First-principles data

tetragonal FeIrNi (I4mm) by PBEsol → unit cell volume (6 atoms) 71.62 Å³
hexagonal BaSrNi2O6 (P-6m2) by PBEsol+U → unit cell volume 120.4 Å³, number of atoms in the cell 10
LiPN2 (I-42d) by r2SCAN → unit cell volume 148.6 Å³, number of formula units Z 4, volume per atom 9.290 Å³
tetragonal TiTaGe (I4/mmm) by PBEsol → unit cell volume (Z = 4) 200.1 Å³
NaVWI6 (P42/m) by HSE06 → unit cell volume 661.0 Å³, number of formula units Z 2
TiNbC2 (P4/mmm) by PET-MAD-S 1.6 (machine-learned potential) → unit cell volume 43.11 Å³, number of atoms in the cell 4
tetragonal In2BPAs2 (I-4m2) by MACE-MPA-0+D3(BJ) (machine-learned potential) → unit cell volume (12 atoms) 269.3 Å³, volume per atom 22.45 Å³
monoclinic Pb7Cu2O8Br2 (Cm) by r²SCAN+rVV10 → unit cell volume 769.1 Å³, number of atoms in the cell 38
monoclinic Ti3Nb2C4 (C2/m) by r2SCAN → unit cell volume 210.0 Å³, number of formula units Z 2, volume per atom 11.67 Å³
monoclinic Ge2SSe (P21/m) by LDA → unit cell volume 163.9 Å³, number of formula units Z 2, volume per atom 20.49 Å³
Ga2Al2SbAs3 (P-4m2) by PBEsol → unit cell volume 194.8 Å³, number of atoms in the cell 8
monoclinic SnPt3S8 (C2/m) by HSE06+D3(BJ) → unit cell volume (Z = 2) 442.4 Å³